Calculated properties

Ac6CmO12 (space group R-3) by r2SCAN -> absolute local spin moment on curium including SOC 4.44 μ_B, total spin mag. moment incl. SO coupling 3.90 μB per formula unit
orthorhombic Cr₂NiPt₅ (space group Pbam, orthorhombic) by r2SCAN -> Cr-projected spin moment magnitude from a calculation with spin-orbit coupling 3.04 μ_B, Ni-projected spin moment magnitude from a calculation with spin-orbit coupling 0.94 μ_B, Pt-projected spin moment magnitude from a calculation with spin-orbit coupling 0.15 μ_B, total spin mag. moment incl. SO coupling 4.74 μB per formula unit
Yb2LuBiO6 (space group P21/c) by r2SCAN -> Yb-projected spin moment magnitude from a calculation with spin-orbit coupling 0.79 μ_B
monoclinic Tl₃InV₂F₉ (space group C2/m, monoclinic) by r2SCAN+U -> V-projected spin moment magnitude from a calculation with spin-orbit coupling 1.86 μ_B